Zn2In2Se5 (space group R3m, #160) / r²SCAN+rVV10 / exfoliation energy: 47.0 meV/Å² / exfoliation energy: 73 meV/atom / exfoliation energy from a better stacking: 50.7 meV/Å² / layer states at Fermi level: 0.17 per eV per atom / layer band overlap: 0.28 eV
C10H10CoN4O4 (space group P2_1/c, #14) / r²SCAN+rVV10 / exfoliation energy: 20.0 meV/Å² / exfoliation energy: 26 meV/atom / layer ionisation energy: 3.90 eV / layer electron affinity: 2.21 eV
BiSe2 (space group C2/m, #12) / r²SCAN+rVV10 / exfoliation energy: 24.3 meV/Å² / exfoliation energy: 141 meV/atom / exfoliation energy without relaxing the layer: 37.1 meV/Å²
TaPd2Se3 (space group P2_1/m, #11) / r²SCAN+rVV10 / exfoliation energy: 23.8 meV/Å² / exfoliation energy: 80 meV/atom / layer states at Fermi level: 0.28 per eV per atom / layer work function: 5.24 eV / layer thickness between outermost nuclei: 3.74 Å
Mg3MnCl8 (space group R-3m, #166) / r²SCAN+U+rVV10 / exfoliation energy: 11.5 meV/Å² / exfoliation energy: 44 meV/atom / layer ionisation energy: 7.43 eV / layer electron affinity: 2.79 eV
PbMn4O7(SeO3) (space group P1, #1) / r²SCAN+U+rVV10 / exfoliation energy: 28.3 meV/Å² / exfoliation energy without the dispersion term: 13.5 meV/Å²
4Hc-TaSe2 (space group P63mc) / r²SCAN+rVV10 / exfoliation energy: 22.7 meV/Å²
Ba2SrIr (space group Immm, #71) / r²SCAN+rVV10 / exfoliation energy: 29.9 meV/Å² / exfoliation energy: 203 meV/atom / layer states at Fermi level: 0.32 per eV per atom / layer work function: 2.22 eV / layer thickness between outermost nuclei: 4.00 Å